CaNiN2 (Amm2) by r2SCAN -> magnetic moment 0.00 μB per formula unit
Na2CdSiSe4 (C2) by HSE06+D3 -> magnetic moment 0.00 μB per formula unit
AlTe2 (C2/m) by optB88-vdW -> magnetic moment 0.00 μB per formula unit
anticotunnite Li2S by HSE06 -> magnetic moment 0.00 μB per formula unit
CoNi7Si8 (P-1) by r2SCAN -> magnetic moment 0.00 μB per formula unit
HfIr3H (P4mm) by r2SCAN -> magnetic moment 0.00 μB per formula unit
ScAl4N5 (R3m) by HSEsol -> magnetic moment 0.00 μB per formula unit
Ba6Cu5O15 (R32) by TASK (remark: another spin order may be lower) -> magnetic moment 7.01 μB per formula unit
LaCuIn (P-62m) by r2SCAN -> magnetic moment 0.00 μB per formula unit
Cs2Cu2TiTe4 (C222) by r2SCAN -> magnetic moment 0.00 μB per formula unit
Li6SiAs (P4/mmm) by r2SCAN+rVV10 -> magnetic moment 0.00 μB per formula unit
Tl10Se4S (P4/n) by HSE06+D3 -> magnetic moment 0.00 μB per formula unit
double perovskite LiLa2NbO6 by HSE06 -> magnetic moment 0.00 μB per formula unit
InVP2Cl2 (Pm) by PBE+D3(BJ) (remark: another spin order may be lower) -> magnetic moment 2.00 μB per formula unit
Ca6As2NS (P2_1/c) by r2SCAN -> magnetic moment 1.0 μB per formula unit
PbTaSe2 (P-6m2) by revTPSS -> magnetic moment 0.00 μB per formula unit
Cr2S2ClI (Pmm2) by r2SCAN+SOC -> magnetic moment 6.00 μB per formula unit
Mn2InGa2 (Cmmm) by BEEF-vdW (remark: not the ground state) -> magnetic moment 6.79 μB per formula unit
HfBeB4 (Cmmm) by r2SCAN+rVV10 -> magnetic moment 0.00 μB per formula unit
ScMnAu4 (P4/mmm) by PBEsol+SOC (remark: other calculations of this phase find no net moment) -> magnetic moment 3.84 μB per formula unit
CeSi (Pnma) by optB86b-vdW -> magnetic moment 0.8 μB per formula unit
Sc3Co2Ga (P4/mmm) by r2SCAN (remark: other calculations of this phase find no net moment) -> magnetic moment 1.09 μB per formula unit
Ca3NiTiO6 (R-3c) by r2SCAN -> magnetic moment 2.00 μB per formula unit
MnCoNi2Te8 (C2/m) by r2SCAN+rVV10 (remark: not the ground state) -> magnetic moment 3.18 μB per formula unit
PbZn(BO3)2 (P2_1/c) by r2SCAN+rVV10 -> magnetic moment 0.00 μB per formula unit
Ti3Co2Ga3 (P-62m) by r2SCAN -> magnetic moment 0.00 μB per formula unit
HfNi6Ga (P4/mmm) by r2SCAN -> magnetic moment 0.55 μB per formula unit
Fe6PtPdIr2 (P4mm) by PBEsol (remark: not the ground state) -> magnetic moment 15.10 μB per formula unit
Sr7Sc6ZrO18 (R-3) by r2SCAN -> magnetic moment 0.00 μB per formula unit
Pb24NiSn7Te32 (R3m) by r2SCAN+rVV10 -> magnetic moment 0.00 μB per formula unit
AgHgBr3 (C2/m) by r2SCAN+D4 -> magnetic moment 0.00 μB per formula unit
Fe4Rh3Pd (P4/mmm) by r2SCAN -> magnetic moment 16.55 μB per formula unit